Simulation summary

Compound  Space group  Theory  Remark  Result
rock-salt hafnium carbide  -  B3LYP  -  unit-cell volume (8 atoms) 102.5 Å³
tetragonal TiTaGe  I4/mmm  r²SCAN+rVV10  -  cell volume V 202.3 Å³; number of formula units Z 4
MnSe  Cmcm  PET-OMat-S (machine-learned potential)  not the ground state  unit cell volume 153.0 Å³; number of formula units Z 4; volume per atom 19.13 Å³
tetragonal V2NiGa  P4/mmm  r²SCAN  -  unit-cell volume 51.12 Å³; number of atoms in the cell 4